DFT results

Formula, Space group, Method, Work of adhesion to MgO(001) by r2SCAN [J/m²]
Y6Cu2In, Immm, r2SCAN, 0.68